Compound	Symmetry	Theory	Hole effective mass in the Fröhlich model [m0]	Frohlich mass (electron) [m0]
rhombohedral AgInS2	R-3m, rhombohedral	DFT (r2SCAN)	0.73	0.51